Simulation summary

ZrNi2Si2 (I4/mmm), (001) surface / r²SCAN / r2SCAN molecular adsorption energy of NH₃ -1.07 eV